First-principles data

1. rhombohedral AlTaHf<sub>2</sub>C<sub>3</sub> (R3m): MS-PBEl density of states within about 0.4 eV of the Fermi energy 0.346 states/eV per atom
2. tetragonal AlCuRh<sub>2</sub> (P4/mmm), Ga-on-Al substitution, 1 in 8: HSE06 density of states within about 0.4 eV of the Fermi energy 0.591 states/eV per atom
3. tetragonal RuWTaTi (P4mm), neutral vacant Ta site, 32-atom cell: PBEsol density of states within about 0.4 eV of the Fermi energy 0.680 states/eV per atom
4. monoclinic Al<sub>3</sub>GaN<sub>2</sub>As<sub>2</sub> (Pm), neutral vacant Ga site, 32-atom cell: LDA density of states within about 0.4 eV of the Fermi energy 0.222 states/eV per atom
5. triclinic Al<sub>3</sub>Ga<sub>7</sub> (P-1), neutral vacant Ga site (site 3 of 4), 30-atom cell: r2SCAN (remark: doubtful) density of states within about 0.4 eV of the Fermi energy 0.331 states/eV per atom
6. rhombohedral Ti<sub>2</sub>Nb<sub>4</sub>TaC<sub>7</sub> (R-3m), N-on-C substitution (next to 6 Ti), 14.3% N: r2SCAN+rVV10+SOC density of states within about 0.4 eV of the Fermi energy 0.338 states/eV per atom
7. orthorhombic Al<sub>5</sub>Co<sub>6</sub>Ge (Cmmm): v2-sregTM density of states within about 0.4 eV of the Fermi energy 0.422 states/eV per atom, spin polarization near the Fermi level 52.65 %, largest local magnetic moment (spin contribution) 0.418 μB
8. trigonal Hf<sub>2</sub>YBa<sub>3</sub>O<sub>9</sub> (P-3m1), K-on-Ba substitution (site 1 of 2), 16.7% K: r2SCAN density of states within about 0.4 eV of the Fermi energy 0.759 states/eV per atom